Calculated properties

formula & space group & system & method & remark & result \\
\hline
ZrTi3Cu2 & P4mm & - & r²SCAN & - & interband ε2 (3 eV) 11; interband ε2 (5 eV) 8.4 \\
cubic SiB₆ & - & - & revPBE & from a calculation that gave no moduli & elastic constant C11 396 GPa; elastic constant C12 21.6 GPa; elastic constant C13 21.6 GPa; elastic constant C33 396 GPa; elastic constant C44 -10.4 GPa; elastic constant C66 -10.4 GPa \\
CrMn₄Al₃ & P4/mmm & - & r²SCAN & - & theoretical band gap 0.00 eV \\
SrSeF & Immm & - & r²SCAN & - & interband onset 1.98 eV; sunlight absorbed by an opaque piece 78 %; width of hyperbolic range 0.00 eV; mean interband ε2 from 800 to 2500 nm 0.00 \\
(111)-oriented Hf₃InB surface & Pm3̄m & terminated by a half-occupied layer of B, with Hf₃In beneath & r²SCAN & - & outer atoms move out from slab middle (B) -0.07 Å \\
Yb₂Co₁₂P₇ & P6̄ & - & r²SCAN & - & absorption of a small sphere in water (400 to 700 nm) 15 μm²/μm³; absorption of a small sphere in water (700 to 1350 nm) 4.5 μm²/μm³ \\
TiW(100) [bcc (100)] on top of Ge(100) & - & - & r2SCAN+rVV10 & this method failed a lab check: work of separation & work of separation 3.40 J/m² \\
C8H10 & Pbca & -1.5% biaxial strain in the (100) plane & vdW-DF-cx & - & theoretical band gap 5.66 eV \\